Calculated properties

Compound, Functional, Remark, Result
film of cubic SrN₂O₆ (100) on orthorhombic MoO₃ (100), r²SCAN+rVV10, -, work of separation (WoS) 0.21 J/m²; minimum atom–atom distance between film and substrate 2.57 Å; interface dipole 0.65 eV
film of monoclinic MgGeO₃ (11-1) on orthorhombic YCuS₂ (100), r²SCAN+rVV10, -, work of separation (WoS) 1.32 J/m²; minimum atom–atom distance between film and substrate 2.25 Å; interface dipole -0.528 eV
W (110)/V-terminated V₂AlC (0001), r²SCAN+rVV10, -, "interfacial cleavage energy 5.87 J/m²; effective work of adhesion min(W_sep, 2γ_metal) 5.87 J/m²; equilibrium wetting angle θeq 59.9 °; equilibrium interface separation deq 2.26 Å"
Rh (111)/β-silicon nitride-type Si₃N₄ (0001), r²SCAN+rVV10, this method failed its lab check, "interfacial cleavage energy 2.71 J/m²; effective work of adhesion min(W_sep, 2γ_metal) 2.71 J/m²; equilibrium wetting angle θeq 89 °"
film of monoclinic ScTaO₄ (110) on cubic Rb₂PbCl₆ (110), r²SCAN+rVV10, -, work of separation (WoS) 0.29 J/m²; minimum atom–atom distance between film and substrate 2.78 Å; interface dipole 0.19 eV
film of α-BiNbO₄ (010) on orthorhombic Ge₂ON₂ (110), r²SCAN+rVV10, -, work of separation (WoS) 1.93 J/m²; minimum atom–atom distance between film and substrate 1.78 Å; interface dipole -2.10 eV
"film of fluorite CaF₂ (111) on monoclinic BiO₂ (001), lattice match 2", r²SCAN+rVV10, -, work of separation (WoS) 0.620 J/m²; minimum atom–atom distance between film and substrate 2.27 Å; interface dipole -0.890 eV
"Pm-3m Ca3PN(100) on P42/mnm SnO2(100), fit 3", r²SCAN+rVV10, -, work of separation (WoS) 1.76 J/m²; minimum atom–atom distance between film and substrate 2.02 Å
film of orthorhombic As₂O₅ (100) on orthorhombic BiInO₃ (110), r²SCAN+rVV10, -, work of separation (WoS) 1.90 J/m²; minimum atom–atom distance between film and substrate 1.75 Å; interface dipole 2.14 eV
Pnma BaCl2(001) on R-3c Ga2O3(10-11), r²SCAN+rVV10, -, work of separation (WoS) 0.62 J/m²; minimum atom–atom distance between film and substrate 2.31 Å; interface dipole -1.02 eV
Cu (001)/ZrO2-terminated BaZrO₃ (001), r²SCAN+rVV10, this method failed a lab check: a work of adhesion's change between two substrates, "interfacial cleavage energy 1.14 J/m²; effective work of adhesion min(W_sep, 2γ_metal) 1.14 J/m²; equilibrium wetting angle θeq 116 °"
film of cubic LaN (100) on cubic CdS (100), r²SCAN+rVV10, -, work of separation (WoS) 1.03 J/m²; minimum atom–atom distance between film and substrate 2.21 Å; interface dipole -1.54 eV
R-3 ZnPtF6(01-12) on P63/mmc BaNiO3(10-10), r²SCAN+rVV10, -, work of separation (WoS) 0.640 J/m²; minimum atom–atom distance between film and substrate 2.82 Å; interface dipole 2.52 eV
film of hexagonal NiSb (10-10) on tetragonal Ta₅Si₃ (101), r²SCAN+rVV10, -, work of separation (WoS) 2.59 J/m²; minimum atom–atom distance between film and substrate 2.51 Å; contact potential Vc 0.74 eV
I41/amd ZrSiO4(100) on P-3m1 AgScSe2(10-10), r²SCAN+rVV10, -, work of separation (WoS) 0.43 J/m²; minimum atom–atom distance between film and substrate 2.14 Å; interface dipole -0.55 eV
film of loellingite FeAs₂ (101) on cubic SrZrO₃ (100), r²SCAN+rVV10, -, work of separation (WoS) 1.15 J/m²; minimum atom–atom distance between film and substrate 1.93 Å; interface dipole 1.84 eV
film of rhombohedral SrSn₂As₂ (0001) on cubic ZnS (110), r²SCAN+rVV10, this method failed a lab check: work of separation, work of separation (WoS) 0.37 J/m²
film of cubic BaZrO₃ (100) on tetragonal Ba₃In₂O₆ (001), r²SCAN+rVV10, -, work of separation (WoS) 2.68 J/m²; minimum atom–atom distance between film and substrate 2.07 Å; interface dipole 0.873 eV
I41/amd BaCu2O2(001) on C2/c CaAl4O7(100), r²SCAN+rVV10, -, work of separation (WoS) 1.57 J/m²; minimum atom–atom distance between film and substrate 1.84 Å; interface dipole -0.81 eV
film of TiO₂ (101) [I4₁/amd] on monoclinic PbTi₃O₇ (100), r²SCAN+rVV10, -, work of separation (WoS) 0.974 J/m²; minimum atom–atom distance between film and substrate 1.89 Å; interface dipole 1.25 eV
NiAl (110)/LiYF₄ (101), r²SCAN+rVV10, this method failed a lab check: a work of adhesion's change between two substrates, "interfacial cleavage energy 0.56 J/m²; effective work of adhesion min(W_sep, 2γ_metal) 0.56 J/m²; equilibrium wetting angle θeq 136 °"
"I4/mmm Pt2Si(112) on R32 Ni3S2(01-12), fit 4", r²SCAN+rVV10, -, work of separation (WoS) 2.06 J/m²; minimum atom–atom distance between film and substrate 2.26 Å; contact potential Vc 0.218 eV
P-6m2 MoP(10-10) on Fm-3m TaC(100), r²SCAN+rVV10, -, work of separation (WoS) 2.23 J/m²; minimum atom–atom distance between film and substrate 1.83 Å; contact potential Vc 1.77 eV
film of TaN (11-20) [P-6m2] on monoclinic ScAl₃N₄ (010) [wurtzite (11-20)], r²SCAN+rVV10, this method failed a lab check: work of separation, work of separation (WoS) 2.58 J/m²
film of orthorhombic PtGe (001) on tetragonal Cu₂CdSiTe₄ (103), r²SCAN+rVV10, this method failed a lab check: work of separation, work of separation (WoS) 1.08 J/m²
F-43m GaSb(111)A on R-3m Bi2Te2Se(0001), r²SCAN+rVV10, -, work of separation (WoS) 0.423 J/m²; minimum atom–atom distance between film and substrate 2.95 Å
film of orthorhombic LaRh (010) on hexagonal Co (10-10), r²SCAN+rVV10, -, work of separation (WoS) 2.79 J/m²; minimum atom–atom distance between film and substrate 2.54 Å; contact potential Vc -2.02 eV
film of pyrochlore Ca₂Nb₂O₇ (110) on pyrochlore Gd₂Sn₂O₇ (110), r²SCAN+rVV10, -, work of separation (WoS) 3.09 J/m²; minimum atom–atom distance between film and substrate 1.97 Å; interface dipole 0.13 eV
film of orthorhombic Ag₂BaSnSe₄ (010) on rhombohedral GeSb₂Te₄ (0001), r²SCAN+rVV10, -, work of separation (WoS) 0.249 J/m²; minimum atom–atom distance between film and substrate 3.44 Å; interface dipole 0.189 eV
film of cubic InP (100) on orthorhombic LaAsTe (101), r²SCAN+rVV10, -, work of separation (WoS) 0.605 J/m²; minimum atom–atom distance between film and substrate 2.88 Å; interface dipole 0.634 eV
film of trigonal HfSe₂ (0001) on α-Bi₂Ti₄O₁₁ (20-1), r²SCAN+rVV10, -, work of separation (WoS) 0.267 J/m²; minimum atom–atom distance between film and substrate 3.09 Å; interface dipole -0.175 eV
film of scheelite-type HfGeO₄ (001) on trigonal Pr₂O₂Se (0001), r²SCAN+rVV10, -, work of separation (WoS) 0.74 J/m²; minimum atom–atom distance between film and substrate 2.01 Å; interface dipole 0.78 eV